First-principles data

We ran r²SCAN on a-AsPTeSe (atomic ratio As:P:Te:Se = 18:9:21:52) (remark: a learned potential made the glass) and found that its total dielectric constant (electronic + ionic) is 14.362.

We ran r²SCAN+rVV10 on Tl2Mn2SnSe6 (space group C2/m) and found that its J$_{s}$ is 0.33 T and its Fermi-level spin polarization is 96 %.

When NaSi$_{2}$N$_{3}$ (space group Cmc2$_{1}$) is calculated with r²SCAN, the net spin moment is 0.00 μB per atom.

When Pd$_{7}$Al (space group Fm-3m) is calculated with GFN1-xTB (tight binding), the Voigt–Reuss–Hill shear modulus is 23.10 GPa, the E$_{VRH}$ is 65.70 GPa, the stiffness matrix element C11 is 158.0 GPa, the stiffness matrix element C12 is 132.3 GPa, the stiffness matrix element C44 is 34.22 GPa and the ν$_{H}$ is 0.422.

We ran PBEsol on Pd$_{3}$CuO (space group Pm-3m) and found that its density of states within about 0.2 eV of the Fermi energy is 0.553 states/eV per atom.

When SrAuAl2 (space group Cmcm) is calculated with r²SCAN, the reflectance at a wavelength of 450 nm is 53 %, the reflectance at a wavelength of 550 nm is 49 %, the reflectance at a wavelength of 633 nm is 58 % and the reflectance at a wavelength of 650 nm is 59 %.

We ran r²SCAN on C on O's site in amorphous La2Si2O7 (mean over sites) (remark: the same calculation in HSE06 failed its lab check; a learned potential made the glass) and found that its (2+/1+) defect level above the top of the valence band is 1.68 eV, its (1+/0) defect level above the top of the valence band is 2.34 eV, its (0/1-) defect level above the top of the valence band is 2.46 eV, its (1-/2-) defect level above the top of the valence band is 3.03 eV, its (1+/1-) defect level above the top of the valence band is 2.40 eV and its (0/2-) defect level above the top of the valence band is 2.74 eV.

When Sc2MgO (space group R-3m) is calculated with r²SCAN, the volume per atom is 17.2 Å^3/atom.